Calculated properties

compound & symmetry & case & method & remark & result & lab value \\
\hline
Ca2LuI6 & P2/m & - & r2SCAN+rVV10 & - & ΔE$_{f}$ -1.6 eV/atom & - \\
delta-TiH$_{2}$ & Fm-3m, no. 225 & - & DFT-PBEsol & without LO-TO splitting & top zone-centre optical mode 1311 cm-1 & - \\
tetragonal MgLa$_{6}$Al & P4/mmm, no. 123 & Pb$_{Mg}$ defect, 1 in every 4 substituted & DFT-PBEsol & - & mean density of states in a window of roughly ±0.4 eV centred on E$_{F}$ 1.250 states/eV per atom & - \\
Zr2SiAs3 & Pmc21 & - & DFT-r2SCAN & - & crystallographic density D$_{x}$ 6.48 g/cm3; formation energy with respect to competing phases 19 meV/atom; cohesive energy 5.02 eV/atom; Fermi-level density of states 0.20 per eV per atom & - \\
orthorhombic LaAcO$_{2}$Te & Cmmm, no. 65 & - & DFT-r2SCAN & - & maximum eigenvalue of the hole effective-mass tensor 7.16 m₀; splitting between the top two valence bands at the VBM 0.27 eV; smallest vertical gap to the next band up among states near the conduction band edge 0.11 eV; minimum splitting between the top two valence bands near the VBM 0.00 eV; energy separation between the CBM and the opposite-spin conduction band edge 0.00 eV; abs(E$_{v}$↑ − E$_{v}$↓) 0.00 eV & - \\
EuNi5 & P6/mmm & - & DFT-PBE & - & maximum local moment m$_{max}$ 6.51 Bohr magnetons; net magnetization 0.62 T; absolute spin polarisation at the Fermi level 83 % & - \\
cubic Zr$_{4}$Ni$_{4}$TlPb$_{3}$ & P-43m, no. 215 & - & DFT-PBEsol & - & net magnetic moment μ 0.0 μB/atom & - \\
tetragonal RbTaMoO$_{6}$ & P4$_{1}$, no. 76 & - & r2SCAN, quasi-harmonic to first order & - & coefficient of linear thermal expansion parallel to c at 300 K from DFT with the r2SCAN functional -10.7 ppm/°C & - \\
tetragonal MnNi$_{4}$As$_{2}$ & P-42$_{1}$m, no. 113 & - & DFT-r2SCAN & - & crystallographic density D$_{x}$ 8.03 g/cm3; formation energy with respect to competing phases 61 meV/atom; cohesive energy 4.18 eV/atom; Fermi-level density of states 0.49 per eV per atom & - \\
monoclinic LiAlSn$_{2}$As$_{4}$ & Pc, no. 7 & - & DFT-r2SCAN & - & crystallographic density D$_{x}$ 4.62 g/cm3; formation energy with respect to competing phases 1 meV/atom; cohesive energy 3.25 eV/atom & - \\
LaF3 & P-3c1 & - & DFT-HSE06 & - & theoretical E$_{g}$ 9.8 eV & band gap = 9.7 eV \\
cubic LiMgNiIn & F-43m, no. 216 & - & DFT-r2SCAN & - & net magnetic moment μ 0.0 μB/atom & - \\
tetragonal BiThO & P4/nmm, no. 129 & nonmagnetic calculation & DFT-r2SCAN & - & crystallographic density D$_{x}$ 11.20 g/cm3; cohesive energy 5.97 eV/atom; Fermi-level density of states 0.516 per eV per atom & - \\
rhombohedral TlBiTe$_{2}$ & R-3m, no. 166 & - & DFT-PBEsol & - & mean atomic volume 34 Å^3/atom & - \\
orthorhombic Na$_{3}$MoO$_{3}$N & Pmn2$_{1}$, no. 31 & - & DFT-PBE & - & ΔE$_{f}$ -1.6 eV/atom & - \\
hexagonal LaMgGeH & P-6m2, no. 187 & temperature: 300 & self-consistent phonons (a learned potential corrected by r2SCAN, on DFT's structure as the potential relaxed it when warm) & - & lowest static phonon frequency in the supercell at 300 K (SCPH, r2SCAN-corrected potential) 52 cm-1; static-limit frequency of the lowest-lying mode that doubles the unit cell, from SCPH at 300 K with a machine-learned potential corrected to the r2SCAN level 75 cm-1; static SCPH frequency of the lowest zone-center optical mode at 300 K using an r2SCAN-corrected MLIP 77 cm-1; SCPH static frequency of the lowest Γ-point optical mode (if polar) at 300 K with an r2SCAN-corrected MLIP 77 cm-1; anharmonicity score σ^A at 300 K from SCPH using an r2SCAN-corrected MLIP 0.26; volume at 300 K from SCPH with an r2SCAN-corrected machine-learned potential 19.26 Å^3/atom & - \\
CrSiO₄H & Pm & - & r2SCANh & - & E$_{g}$ (r2SCANh) 4.56 eV; difference between the direct and fundamental band gaps (r2SCANh) 0.08 eV & - \\
LiAgCoF6 & Pc & - & DFT-r2SCAN & - & net magnetic moment μ 0.0 μB/atom & - \\
β-Hg(IO$_{3}$)$_{2}$ & - & - & r2SCAN+rVV10 & - & minimum optical phonon frequency at q = 0 44 cm-1; wavenumber of the highest vibrational mode at the Brillouin zone center with TO–LO splitting 815 cm-1; smallest eigenvalue of the total (electronic + ionic) static dielectric tensor 7.29 & - \\
BaPd5Ge3 & Cmcm & - & DFT-r2SCAN & - & mean atomic volume 19 Å^3/atom & - \\
hexagonal Ag2O & P-3m1 & - & DFT-PBE & - & mean density of states in a window of roughly ±0.2 eV centred on E$_{F}$ 0.627 states/eV per atom; average electron speed at the Fermi level 3.816 10⁵ m/s & - \\
CoGe & Pm-3m & (110) surface, 6.1 Å film & DFT-PBEsol & - & mean nearest-neighbor separation 2.429 Å; film thickness (nucleus to nucleus) 4.355 Å; min. internuclear distance 2.347 Å & - \\
triclinic Mg$_{5}$B$_{6}$O$_{14}$ & P-1, no. 2 & - & PBE0 & - & theoretical lowest direct bandgap 7.78 eV; crystallographic density D$_{x}$ 2.77 g/cm3; formation energy with respect to competing phases 60 meV/atom & - \\
tetragonal Ba$_{3}$Ta$_{2}$O$_{7}$ & I4/mmm, no. 139 & - & DFT-r2SCAN & - & crystallographic density D$_{x}$ 8.14 g/cm3; cohesive energy 6.58 eV/atom; Fermi-level density of states 0.23 per eV per atom & - \\